Crystal & Space group & Method & Result \\
\hline
Rb₃BiCd₂O₆ & C2/m & r2SCAN shifted to the HSE06 gap & calculated onset above band gap 0.60 eV; onset of direct absorption at 10 per μm 3.62 eV; direct absorption at 589 nm 0.00 per μm; efficiency of an ideal solar cell 0.5 μm thick by direct absorption 4.5 % \\
Rb₃NaAg₂H₆ & P3̄m1 & DFT (r2SCAN) & energy above hull 25 meV/atom; cohesive energy 2.07 eV/atom; density 3.27 g/cm³ \\